Simulation summary

Ga9Pt2Yb3 (Immm) | DFT (r2SCAN) | absorption cross section per unit volume of a small sphere in water from 400 to 700 nm 12 μm²/μm³ | absorption cross section per unit volume of a small sphere in water from 700 to 1350 nm 3.9 μm²/μm³
Au2Ni (I4/mmm) | DFT (r2SCAN) | Ni–Au nearest-neighbor distance 2.65 Å